{"formula": "Ba2ZrS4", "sg": "P21/m, monoclinic", "xc": "r²SCAN + spin-orbit coupling", "SOC-induced valence-band spin splitting [meV]": 0.00, "valence-band spin-splitting constant [eV Å]": 0.00, "SOC-induced conduction-band spin splitting [meV]": 0.00, "spin-splitting parameter α of the conduction band [eV Å]": 0.00}
{"formula": "Se2IBr", "sg": "C2/c, monoclinic", "xc": "r²SCAN + spin-orbit coupling", "SOC-induced valence-band spin splitting [meV]": 0.00, "valence-band spin-splitting constant [eV Å]": 0.00, "SOC-induced conduction-band spin splitting [meV]": 0.00, "spin-splitting parameter α of the conduction band [eV Å]": 0.00}
{"formula": "C32H37BrO5", "sg": "P1, triclinic", "xc": "r²SCAN + spin-orbit coupling", "SOC-induced valence-band spin splitting [meV]": 0.00, "SOC-induced conduction-band spin splitting [meV]": 0.00}
{"formula": "Ba10N5ICl4", "sg": "R-3m", "xc": "r²SCAN + spin-orbit coupling", "SOC-induced valence-band spin splitting [meV]": 0.00, "valence-band spin-splitting constant [eV Å]": 0.00, "SOC-induced conduction-band spin splitting [meV]": 0.00, "spin-splitting parameter α of the conduction band [eV Å]": 0.00}
{"formula": "La2MgZrO6", "sg": "R-3", "xc": "r²SCAN + spin-orbit coupling", "SOC-induced valence-band spin splitting [meV]": 0.00, "valence-band spin-splitting constant [eV Å]": 0.00, "SOC-induced conduction-band spin splitting [meV]": 0.00, "spin-splitting parameter α of the conduction band [eV Å]": 0.00}
{"formula": "K2PdBr2Cl2", "sg": "Pmm2, orthorhombic", "xc": "r²SCAN + spin-orbit coupling", "SOC-induced valence-band spin splitting [meV]": 33, "valence-band spin-splitting constant [eV Å]": 0.13, "SOC-induced conduction-band spin splitting [meV]": 0.00}
{"formula": "Rb2Zn2Te2S", "sg": "C2/m, monoclinic", "xc": "r²SCAN + spin-orbit coupling", "SOC-induced valence-band spin splitting [meV]": 0.00, "valence-band spin-splitting constant [eV Å]": 0.00, "SOC-induced conduction-band spin splitting [meV]": 0.00, "spin-splitting parameter α of the conduction band [eV Å]": 0.00}
{"formula": "KLaF4", "sg": "Pnma", "xc": "r²SCAN + spin-orbit coupling", "SOC-induced valence-band spin splitting [meV]": 0.00, "valence-band spin-splitting constant [eV Å]": 0.00, "SOC-induced conduction-band spin splitting [meV]": 0.00, "spin-splitting parameter α of the conduction band [eV Å]": 0.00}